Calculations on intermetallic Pd3Al (Pm-3m) with PBEsol+DMFT yield a calculated band gap of 0.00 eV.
Calculations on 8H-SiC with hybrid DFT (HSE06) yield a calculated band gap of 2.68 eV. Experimentally, it has a band gap of 2.86 eV (8H, indirect, exciton gap).
Calculations on antifluorite Li2O with DD-RSH-CAM yield a calculated band gap of 8.91 eV. Experimentally, it has a band gap of 8.0 eV (single crystal).
With HSE06+D3, we obtain for AgHS (Aem2) (-0.75% biaxial strain in the (100) plane) a calculated band gap of 3.01 eV.